Simulation summary

With rev-vdW-DF2, we obtain for InNiAuAg [P3m1, #156] a cell volume (Z = 1) of 68.15 Å³.
With r2SCAN+rVV10, we obtain for Sn₆PbGeTe₈ [Fm3̄m, #225] a cell volume V of 2002 Å³, a number of formula units Z of 4 and a volume per atom of 31.28 Å³.
Calculations on TiBr₂ [C2/m, #12] with CHGNet 0.3.0+D3(BJ) (machine-learned potential) yield a unit-cell volume of 275.0 Å³ and a number of formula units Z of 4.
Calculations on RuSr₂O₄ [Pbam, #55] with r2SCAN meta-GGA yield a cell volume (14 atoms) of 196.4 Å³.
Calculations on Mo₆W₃Nb [Amm2, #38] with PET-OMat-S (machine-learned potential) yield a cell volume V (Z = 2) of 322.4 Å³ and a volume per atom of 16.12 Å³.
With AM05, we obtain for ordered Mg₀.₂₅Zn₀.₇₅O [P3m1, #156] a cell volume of 95.40 Å³ and a number of atoms in the cell of 8.
Calculations on TiS₂ [P6₃mc, #186] with r2SCAN+rVV10 yield a unit cell volume (Z = 2) of 117.7 Å³.
Calculations on NiPtLa₂N [P4/mmm, #123] with DFT (PBEsol) yield a cell volume V of 95.19 Å³, a number of formula units Z of 1 and a volume per atom of 19.04 Å³.